{"formula": "Ba8Au2Sb", "sg": "Cm", "xc": "DFT-r2SCAN", "conventional cell volume (Z = 2) [Å³]": 1078}